compound; space group; theory; remark; formation energy [eV per atom]
VMnRu2; P4/mmm, No. 123; r2SCAN; -; -0.28
NiSn2; Pnnm, No. 58; HSE06; doubtful: it relaxed to a cell whose proportions differ from the given one's by over 8%; -0.15